Computed values

Task: estimate the r2SCAN+U+rVV10 result for YAgP2S6 in Cc, no. 9.
Answer: unit cell volume 906.8 Å³ and number of formula units Z 4

Task: estimate the PET-OMat-S (machine-learned potential) result for Al4N2PAs in Cm.
Answer: unit cell volume (Z = 2) 250.7 Å³

Task: estimate the TM result for NbCoPdSi2 in I-4m2, no. 119.
Answer: unit cell volume (10 atoms) 137.2 Å³ and volume per atom 13.72 Å³

Q: What does r2SCAN+SOC give for CuPb2As3 in Cc, no. 9?
A: The unit cell volume is 655.7 Å³, the number of formula units Z is 4 and the volume per atom is 27.32 Å³.

Task: estimate the DFT (LDA) result for GaBAsSb in R3m, no. 160.
Answer: unit cell volume (hexagonal axes) 229.3 Å³ and number of formula units Z 3

Task: estimate the PET-OMat-S (machine-learned potential) result for In2GaAs3 in I-4m2, no. 119.
Answer: unit cell volume (Z = 2) 331.9 Å³ and volume per atom 27.66 Å³

Task: estimate the DFT-PBE result for ordered GaP0.5As0.5 in P3m1, no. 156.
Answer: unit cell volume (4 atoms) 89.76 Å³

Q: What does DFT-PBEsol give for Cu4Sn2BiSb in F222?
A: The unit cell volume (32 atoms) is 626.5 Å³.